r2SCAN predicts that RuTa2O7F (Cmmm, No. 65) has a me* along a of 3.3 m_e and an electron effective mass along the b axis of 5.9 m_e.

r²SCAN+U+rVV10 gives Na2MnCl4 (Cmmm, No. 65) an electron effective mass along [001] of 0.82 m_e and a me* along a of 35 m_e.